Simulation summary

## scheelite LuNbO4 [#88]
SevenNet-0+D3(BJ) (machine-learned potential) results
volume of the unit cell (24 atoms): 284.7 Å³
volume per atom: 11.86 Å³

## CrFe2GaGe2 [#38]
r²SCAN results
unit cell volume (Z = 2): 181.7 Å³

## Cd6S4SeTe [P3m1]
PET-OMat-S (machine-learned potential) results
unit-cell volume: 340.0 Å³
number of atoms in the cell: 12

## stannite Cu2ZnSiSe4
LDA results
conventional cell volume: 321.0 Å³
number of formula units Z: 2

## Pd3BiH [#221]
r²SCAN+rVV10 results
cell volume (5 atoms): 70.85 Å³

## Ti3Nb2Fe3Ru2Sb5 [Imm2]
GGA-PBEsol results
unit cell volume: 532.8 Å³
number of formula units Z: 2

## Pt8Ag3PdGe4 [#8]
HSE results
volume of the unit cell: 503.0 Å³
number of formula units Z: 2
volume per atom: 15.72 Å³

## Ga2Al4P3As3 [#25]
GGA-PBEsol results
cell volume: 258.5 Å³
number of atoms in the cell: 12

## BaLaSb [I4/mmm]
r²SCAN results
conventional cell volume (12 atoms): 464.3 Å³

## PrRu3B2 [#191]
r²SCAN results
volume of the conventional unit cell: 81.06 Å³
number of formula units Z: 1
volume per atom: 13.51 Å³

## K2Pt(SeO3)2 [C2/m]
r²SCAN+rVV10 results
unit-cell volume (22 atoms): 381.0 Å³
volume per atom: 17.32 Å³

## RbBaBi [#194]
HSEsol results
cell volume: 244.4 Å³
number of formula units Z: 2

## Ba4O3 [#215]
HSE results
conventional cell volume: 221.4 Å³
number of atoms in the cell: 7

## Ba3SiO [#167]
r²SCAN results
cell volume V (hexagonal axes): 924.6 Å³
number of atoms in the cell: 30

## BeMgSe2 [#5]
PET-MAD-S 1.6 (machine-learned potential) results
cell volume: 171.8 Å³
number of atoms in the cell: 8

## Fe9S8 [#225]
SevenNet-l3i5 (machine-learned potential) results
cell volume V (68 atoms): 954.3 Å³

## CaPb4Te5 [#139]
r²SCAN+rVV10 results
unit-cell volume (Z = 2): 677.0 Å³
volume per atom: 33.85 Å³

## Sr3SSe2 [#71]
GGA-PBEsol results
cell volume V (12 atoms): 345.6 Å³

## MnFe2Co3 [#12]
MACE-MPA-0 (machine-learned potential) results
volume of the conventional unit cell (12 atoms): 137.7 Å³

## VOsBe2 [#139]
r²SCAN results
unit cell volume: 87.36 Å³
number of formula units Z: 2
volume per atom: 10.92 Å³

## LiRhAl2 [#225]
GGA-PBEsol results
unit cell volume (16 atoms): 214.1 Å³
volume per atom: 13.38 Å³

## Mg2SnO4 [#55]
GGA-PBE results
cell volume V: 161.1 Å³
number of atoms in the cell: 14

## V2Al3 [#83]
r²SCAN results
unit cell volume: 143.0 Å³
number of atoms in the cell: 10

## Mg2SiGeO6 [Cm]
GGA-PBEsol results
unit cell volume: 209.6 Å³
number of formula units Z: 2